Computed values

tetragonal Ca2Ag3Zn4Al (space group P-4m2, #115) by r2SCAN -> electrons per atom (filled shells, Ag 4d) 9.9, band centre from the Fermi level (filled shells, Ag 4d) -5.28 eV, electrons per atom (filled shells, Zn 3d) 10, band centre from the Fermi level (filled shells, Zn 3d) -7.53 eV, electrons per atom (filled shells, Al 3p) 3.2, band centre from the Fermi level (filled shells, Al 3p) -2.66 eV